Calculated properties

## Cu2Ga2O5 [P-1]
r²SCAN results
enthalpy of formation: -1.45 eV per atom

## Y3Rh4In [P4/mmm]
r²SCAN results
enthalpy of formation: -0.82 eV per atom

## Na6Cl5F [C2/m]
r²SCAN results
enthalpy of formation: -2.20 eV per atom

## La8As3Se5 [R-3m]
r2SCAN+rVV10 results
enthalpy of formation: -2.15 eV per atom

## NaYbS2 [R-3m]
rev-vdW-DF2 results
enthalpy of formation: -1.67 eV per atom

## Mg2NbVO6 [R3]
r2SCAN+U results
enthalpy of formation: -2.92 eV per atom

## Na2SrOsO6 [Fm-3m]
r²SCAN results
enthalpy of formation: -1.66 eV per atom

## Y17Bi6ScO36 [P1]
r2SCANh results
enthalpy of formation: -3.14 eV per atom

## Ba2Ni3O8 [C2/m]
r2SCAN+U results
enthalpy of formation: -1.45 eV per atom

## Ni3In2Sn [R32]
LDA results
remark: doubtful: it includes the strain energy of another functional's geometry
enthalpy of formation: -0.16 eV per atom

## BaCaAu2As2 [P-3m1]
AM05 results
enthalpy of formation: -0.93 eV per atom

## Sr2Cr3O3S2 [Pbam]
r²SCAN results
remark: doubtful: it includes the strain energy of another functional's geometry
enthalpy of formation: -2.01 eV per atom

## Cu3AsSe2S2 [Fmm2]
r²SCAN results
enthalpy of formation: -0.23 eV per atom

## MgIn3Ga3 [R-3]
r²SCAN results
enthalpy of formation: 0.04 eV per atom

## MgSn2As2 [C2], treated as non-magnetic
r2SCAN+rVV10 results
enthalpy of formation: -0.31 eV per atom

## V2MnCoIr2Ga2 [P-4m2]
r²SCAN results
enthalpy of formation: -0.45 eV per atom

## NdSbO4 [P2_1/c]
r²SCAN results
enthalpy of formation: -2.55 eV per atom

## TiSBr [Pmmn]
r2SCAN+D4 results
enthalpy of formation: -1.56 eV per atom

## NaCa2PO [P4/mmm]
r²SCAN results
enthalpy of formation: -1.83 eV per atom

## CaC2-type BaC2
r2SCAN+rVV10 results
enthalpy of formation: -0.08 eV per atom
measured: formation enthalpy = -17.7 kcal/mol (298 K)

## Al8Ge [I4/mmm]
r²SCAN results
enthalpy of formation: 0.07 eV per atom

## ScV2Al4 [I4/mmm]
r²SCAN results
enthalpy of formation: -0.44 eV per atom

## Bi4Se5S [C2/m]
r2SCAN+rVV10 results
enthalpy of formation: -0.35 eV per atom

## Cd3HgSb4P4 [R3m]
GGA-PBEsol results
enthalpy of formation: 0.13 eV per atom